With Boltzmann equation in r²SCAN+U, with Li's mass set to 1, we obtain for LiNiSnO4 (Imma) (temperature: 300, grain: 20, mass of: Li, mass: 1.0) (remark: without scattering by spins) a mean lattice thermal conductivity at 300 K by the Boltzmann equation in r2SCAN+U, with one element's mass changed of 14.45 W/(m K), a lattice thermal conductivity in its best direction at 300 K by the Boltzmann equation in r2SCAN+U, with one element's mass changed of 16.29 W/(m K), a lattice thermal conductivity in its worst direction at 300 K by the Boltzmann equation in r2SCAN+U, with one element's mass changed of 12.27 W/(m K), a ratio of the best direction's lattice thermal conductivity to the worst's at 300 K by the Boltzmann equation in r2SCAN+U, with one element's mass changed of 1.33, a mean lattice thermal conductivity with one isotope of each element at 300 K by the Boltzmann equation in r2SCAN+U, with one element's mass changed of 14.92 W/(m K) and a lattice thermal conductivity along a at 300 K by the Boltzmann equation in r2SCAN+U, with one element's mass changed of 16.29 W/(m K).